Simulation summary

Compound, Symmetry, System, Theory, Result
ordered Ga₀.₇₅Al₀.₂₅P, "I4̄2m, No. 121", -, r2SCAN, combined compliance S11 + S12 (0 K) 6.82 1/TPa; elastic compliance S13 at 0 K -2.99 1/TPa; elastic compliance S33 at 0 K 9.81 1/TPa
Ba₂HOAt, "C2/m, No. 12", temp. 600 K, r2SCAN+rVV10, a-axis lattice thermal conductivity 0.54 W/m·K; b-direction phonon thermal conductivity kph 1.1 W/m·K; κL along c 0.51 W/m·K